Computed values

Cr on La's site in amorphous La2O3 (mean over sites) was studied in HSE (remark: this method failed its lab check; a learned potential made the glass), where its effective correlation energy U (charge +2) equals 0.74 eV, its effective correlation energy U (charge +1) equals 0.79 eV and its effective correlation energy U (charge 0) equals 0.89 eV. A chromium-for-silicon substitution in glassy Si₃N₄ (mean across sites) was studied in HSE (remark: this method failed its lab check in oxides; a learned potential made the glass), where its effective correlation energy U (charge -1) equals 1.66 eV.